Simulation summary

## Al2RhSe5 (R-3m)
r2SCAN+rVV10 results
unit-cell volume (hexagonal axes): 552.0 Å³
number of atoms in the cell: 24